Calculated properties

Formula  Space group  Method  Result
CaPt5As2  Immm  r²SCAN  orbital-resolved DOS at EF for Ca 3d (eV⁻¹ per Ca atom) 0.16; orbital-resolved DOS at EF for Pt 5d (eV⁻¹ per Pt atom) 0.56; orbital-resolved DOS at EF for As 4s (eV⁻¹ per As atom) 0.033; orbital-resolved DOS at EF for As 4p (eV⁻¹ per As atom) 0.42
Ga2Na4S5  P2_1/c, no. 14  HSE06  magnetic moment per atom 0.00 μ_B/atom
MnO12P3TiZn  Cc, no. 9  r²SCAN+U shifted to the HSE06 gap  refractive index in the long-wavelength limit 1.81; high-frequency dielectric constant 3.28; index of refraction at 589 nm 1.87; long-wavelength Δn 0.046; birefringence at 589 nm 0.048; Abbe value 15
I4/mmm Rb2HgO2(110)/P6_3/mmc BN(0001), coincidence cell 2  -  r²SCAN+rVV10  work of separation (WoS) 0.306 J/m²; shortest distance across the interface 3.27 Å; interfacial dipole 0.0510 eV